Within r2SCAN, Ca2Rh3IrP4 (No. 115) is found to have an E above hull of 88 meV atom⁻¹, a cohesive energy per atom of 5.11 eV per atom, a DOS(EF) of 0.33 per eV per atom, a Sommerfeld constant without mass enhancement of 7.9 mJ/(mol K²), a theoretical density of 7.31 g/cm³ and an E_form (SOC) of -0.989 eV per atom. Cr2O (No. 60) was studied in PBEsol+DMFT, where its electronic specific-heat coefficient γ equals 11.427 mJ/(mol K²). RhAl3 (No. 63) was studied in PBEsol+DMFT, where its electronic specific-heat coefficient γ equals 3.520 mJ/(mol K²). Within r2SCAN, AlSnO3 (No. 162) is found to have a phonon entropy at 50 K of 4.5 J/(mol K), a phonon entropy at 100 K of 18.0 J/(mol K), a phonon entropy at 200 K of 50.5 J/(mol K), a phonon entropy at 298 K of 81.0 J/(mol K), a phonon entropy at 600 K of 152.5 J/(mol K) and a phonon entropy at 1000 K of 212.5 J/(mol K). HfZrNb2Ge2 (I4mm) was studied in PBEsol+DMFT, where its electronic specific-heat coefficient γ equals 7.254 mJ/(mol K²). Within r2SCAN, Ti6MoCo5 (Cmmm) is found to have an E above hull of 10 meV atom⁻¹, a cohesive energy per atom of 5.13 eV per atom, a DOS(EF) of 0.50 per eV per atom, a Sommerfeld constant without mass enhancement of 14.0 mJ/(mol K²) and a theoretical density of 6.86 g/cm³. Within PBEsol, NbWCr2 (Fm-3m) is found to have a minimum optical phonon frequency ω_min at the Γ point (imaginary modes negative) of 205.8 cm^-1, a linear CTE α_avg (300 K) of 5.488 ppm/°C, a mean Gruneisen parameter ⟨γ⟩ (300 K) of 1.564, a constant-pressure heat capacity at 300 K of 93.00 J/(mol K) and an entropy S at T = 298.15 K of 106.80 J/(mol K). Within r2SCAN, LaRh2SnGe (No. 129) is found to have an E above hull of 0.0 meV atom⁻¹, a cohesive energy per atom of 5.29 eV per atom, a DOS(EF) of 0.58 per eV per atom, a Sommerfeld constant without mass enhancement of 6.85 mJ/(mol K²), a theoretical density of 8.90 g/cm³ and an E_form (SOC) of -0.894 eV per atom. Within PBEsol+DMFT, Mg2Sc2Ni (No. 139) (+2% biaxial strain in the (001) plane) is found to have an electronic specific-heat coefficient γ of 7.145 mJ/(mol K²). Within r2SCAN, PtSn2 with 2/7 substitution of Pt atoms by Ag and 4/14 substitution of Sn atoms by Al (remark: it fails the test of stability) is found to have a relative volume of formation of 1.32 %, a formation energy (E_form) of -0.4455 eV/atom and an E(compound) − E(competing phases) of 0.0785 eV/atom. Within PBEsol+DMFT, MoZnAl2 (No. 139) is found to have an electronic specific-heat coefficient γ of 0.876 mJ/(mol K²). MoRh2Pt6 (No. 136) was studied in r2SCAN, where its E above hull equals 0.0 meV atom⁻¹, its cohesive energy per atom equals 5.84 eV per atom, its DOS(EF) equals 1.01 per eV per atom, its Sommerfeld constant without mass enhancement equals 21.51 mJ/(mol K²), its theoretical density equals 18.25 g/cm³ and its E_form (SOC) equals -0.212 eV per atom.